{"compound": "KDP (KH₂PO₄)", "space_group": "I4̄2d, no. 122", "method": "DFT-r2SCAN", "unit cell volume [Å³]": 379.8, "number of formula units Z": 4}
{"compound": "Sr23Ca8AgO32", "space_group": "P4/mmm", "method": "r2SCAN0", "unit cell volume [Å³]": 1027, "number of atoms in the cell": 64, "volume per atom [Å³]": 16.05}
{"compound": "La₃Ni₂Ru₄ intermetallic", "space_group": "P1̄, no. 2", "method": "DFT-r2SCAN", "unit cell volume [Å³]": 323.8, "number of formula units Z": 2}
{"compound": "FeS₂C₂N₂", "space_group": "C2/m, no. 12", "method": "r2SCAN+rVV10", "unit cell volume (Z = 2) [Å³]": 229.7}
{"compound": "manganese neptunium fluoride MnNpF₆", "space_group": "Fm3̄m, no. 225", "method": "r2SCAN+U", "unit cell volume (Z = 4) [Å³]": 625.3}
{"compound": "gallium arsenide GaAs", "method": "DFT-PBE", "unit cell volume [Å³]": 191.9, "number of formula units Z": 4}
{"compound": "GdAgCu5", "space_group": "R-3m", "method": "PBE+U", "unit cell volume (hexagonal axes) [Å³]": 653.1, "number of atoms in the cell": 42, "volume per atom [Å³]": 15.55}
{"compound": "cinnabar-type HgSe", "method": "PBE+D3(BJ)", "unit cell volume [Å³]": 155.6, "number of formula units Z": 3, "volume per atom [Å³]": 25.93}
{"compound": "Eu₂O₆S", "space_group": "C2/c, no. 15", "method": "vdW-DF2", "unit cell volume [Å³]": 484.6, "number of atoms in the cell": 36, "volume per atom [Å³]": 13.46}
{"compound": "AuAg₂In intermetallic", "space_group": "P4/mmm, no. 123", "method": "MS0", "unit cell volume [Å³]": 71.29, "number of atoms in the cell": 4}
{"compound": "MnCuSr₂O₃S", "space_group": "P4/nmm, no. 129", "method": "DFT-r2SCAN", "unit cell volume (Z = 2) [Å³]": 234.7, "volume per atom [Å³]": 14.67}
{"compound": "yttrium lead boride Y₂PbB₂", "space_group": "P6̄m2, no. 187", "method": "DFT-r2SCAN", "unit cell volume (Z = 1) [Å³]": 91.50}
{"compound": "sodium protactinium titanium telluride Na₃PaTi₂Te₆", "space_group": "C2/m, no. 12", "method": "r2SCAN+rVV10", "unit cell volume [Å³]": 674.2, "number of atoms in the cell": 24}
{"compound": "Ni₂Pd₁₃ intermetallic", "space_group": "P1̄, no. 2", "method": "DFT-r2SCAN", "unit cell volume [Å³]": 217.9, "number of formula units Z": 1}
{"compound": "aluminum phosphide AlP", "space_group": "P4₂/mnm, no. 136", "method": "DFT-PBEsol", "unit cell volume (Z = 4) [Å³]": 171.5}
{"compound": "Ca₆Sb₃O₂", "space_group": "I4/mmm, no. 139", "method": "r2SCAN+rVV10", "unit cell volume (22 atoms) [Å³]": 548.0, "volume per atom [Å³]": 24.91}